Calculated properties

At the HSE06 level, a randomly substituted solid solution of PbTeS (S fraction 0.114) (space group Fm-3m) shows a calculated E_g bowing factor of 0.16 eV.